Computed values

r2SCAN+rVV10 run on a-Si₆₅H₁₉N₁₆ (density 2.004 g/cm³) (remark: a learned potential made the glass) finished: Young's modulus = 83.105 GPa, average coordination number = 3.755, average bond length = 2.179 angstrom, formation energy E_f = -0.077 eV/atom, pressure (p) = -2.411 GPa